Computed values

calcium hexafluoroplumbate(IV) (Fm-3m, No. 225) by PBEsol → cell volume V 638.0 Å³, number of formula units Z 4, volume per atom 19.94 Å³
Ba2AgGa4Al3 (P-4m2) by r²SCAN → cell volume V 228.8 Å³, number of atoms in the cell 10, volume per atom 22.88 Å³
Mo4MnAs (P4/mcc) by PBE → cell volume V 179.9 Å³, number of atoms in the cell 12, volume per atom 14.99 Å³
In2AlN3 (P63mc) by PBEsol → cell volume V (Z = 2) 165.2 Å³